Computed values

Task: estimate the HSE result for holes in IrSi3Tb in I4mm.
Answer: (PF/τ)_max (300 K) 0.29 ×10¹⁰ W/(m K² s), (PF/τ)_max (600 K) 0.87 ×10¹⁰ W/(m K² s) and (PF/τ)_max (900 K) 1.2 ×10¹⁰ W/(m K² s)

Q: What does HSE06 + SOC give for holes in Pb2O3 in P21/c?
A: The (PF/τ)_max (300 K) is 12 ×10¹⁰ W/(m K² s), the (PF/τ)_max (600 K) is 22 ×10¹⁰ W/(m K² s) and the (PF/τ)_max (900 K) is 26 ×10¹⁰ W/(m K² s).